DFT results

MACE-MPA-0+D3(BJ) (machine-learned potential) predicts that a neutral Sn self-interstitial in SnPtS4 in #156 (24-atom cell, from the pure elements) has an energy of formation of 1.04 eV.
r²SCAN predicts that the complex formed by La replacing Hf and Mg replacing Hf in ordered Hf0.5Zr0.5O2 in #7 (an ordered alloy) (remark: the host may rearrange around La_Hf–Mg_Hf(+2); the host may rearrange around La_Hf(+1); the host may rearrange around Mg_Hf(+1); a lower state of Mg_Hf(+1) may be missing) has a complex binding energy (isolated defects minus complex) for La_Hf^+ + Mg_Hf^+ -> (La_Hf–Mg_Hf)^2+ of 0.94 eV.